B3LYP predicts that hexagonal BaMnO₃ in P6₃mc, hexagonal (based on the r²SCAN + U crystal structure) has a calculated Eg of 4.18 eV.